{"compound": "V4Si2CN", "space_group": "P-3m1", "method": "PBEsol", "unit cell volume (8 atoms) [Å³]": 87.59}
{"compound": "MgSe6Ta2", "space_group": "Imm2, #44", "method": "r2SCAN", "unit cell volume (18 atoms) [Å³]": 451.1, "volume per atom [Å³]": 25.06}
{"compound": "Au2CdF8", "space_group": "I4/m, #87", "method": "r2SCAN", "unit cell volume [Å³]": 328.2, "number of formula units Z": 2}
{"compound": "Pb3SeTe2", "space_group": "Immm, #71", "method": "PBEsol", "unit cell volume [Å³]": 380.9, "number of formula units Z": 2}